DFT results

orthorhombic RuNiCu (space group #44) by optB88-vdW => conventional cell volume (6 atoms) 74.68 Å³
rhombohedral Ga2Al2As3Sb (space group #160) by PET-OMat-S (machine-learned potential) => unit-cell volume (hexagonal axes, 24 atoms) 607.3 Å³
beta-copper(I) tetraiodomercurate(II) by HSE => cell volume V 480.9 Å³, number of formula units Z 2
monoclinic NaCa2Lu2AsSe2S2 (space group #12) by r2SCAN+rVV10 => conventional cell volume 464.8 Å³, number of atoms in the cell 20